Calculated properties

Compound; Symmetry; Functional; Result
Pt3Al4; C2/m; GGA-PBEsol; conventional cell volume (14 atoms) 215.6 Å³
HfSnO4; Cmmm; DFT-LDA; "conventional cell volume 144.6 Å³; number of atoms in the cell 12"
orthorhombic RuAu2Se3; Pca21, No. 29; r2SCAN+rVV10; conventional cell volume (Z = 4) 453.6 Å³
Co2ZrSi2; I4/mmm; PET-OMAD-S (machine-learned potential); "conventional cell volume 131.4 Å³; number of atoms in the cell 10"
hexagonal MoTiSi2; P-6m2, No. 187; GGA-PBEsol; "conventional cell volume 58.27 Å³; number of formula units Z 1; volume per atom 14.57 Å³"
monoclinic Bi2RbIF6; C2, No. 5; r2SCAN+rVV10; "conventional cell volume (Z = 2) 375.0 Å³; volume per atom 18.75 Å³"
trigonal PtTe2; P-3m1, No. 164; GGA-PBE; "conventional cell volume 77.21 Å³; number of formula units Z 1"
orthorhombic Cr5ZnN4; Cmcm, No. 63; r²SCAN; conventional cell volume (Z = 4) 403.2 Å³